Calculated properties

According to r²SCAN, tetragonal Au-Zn-In compound Au$_{6}$ZnIn in P4/mmm, No. 123 has a C$_{11}$ of 143 GPa, a C$_{12}$ of 137 GPa, a C$_{13}$ of 129 GPa, a C$_{33}$ of 141 GPa, a C$_{44}$ of 16.9 GPa and a C$_{66}$ of 22.7 GPa.